Calculated properties

crystal  symmetry  method  computed band gap, with any spin-orbit shift, less the depth of the self-trapped electron's level [eV]
rhombohedral tristrontium tellurate (Sr3TeO6)  R-3, #148  derived from HSE06, and from the study of self-trapping (r2SCAN, with the carrier's self-interaction removed), with any spin-orbit correction  2.57